Calculated properties

Ba3FeSb2O6 (space group C2/m) / r2SCAN+U / bulk modulus B<sub>0</sub> 77 GPa
B<sub>3</sub>GaN<sub>3</sub>P (space group R3m) / PET-OMat-S (machine-learned potential) / bulk modulus B<sub>0</sub> 213 GPa
B<sub>4</sub>ScV (space group P6/mmm) / r²SCAN / bulk modulus B<sub>0</sub> 240 GPa
HfNi2Ir (space group P4/mmm) / r²SCAN / bulk modulus B<sub>0</sub> 223 GPa
YCoC (space group P42/mmc) / PET-OMat-S (machine-learned potential) / bulk modulus B<sub>0</sub> 144 GPa
SrMgNiF6 (space group P-31c) / r2SCAN+U / bulk modulus B<sub>0</sub> 76 GPa
Cs<sub>8</sub>In<sub>27</sub>Sb<sub>19</sub> (space group R3) / r2SCAN+rVV10 / bulk modulus B<sub>0</sub> 36 GPa
KNaLaTaO5 (space group P4/nmm) / r²SCAN / bulk modulus B<sub>0</sub> 80 GPa